LiBaHS (P4/nmm) by r2SCAN => cell volume V 158.5 Å³, number of formula units Z 2, volume per atom 19.81 Å³
Sc4Ir3In (P4/mmm) by r2SCAN => cell volume V 142.5 Å³, number of atoms in the cell 8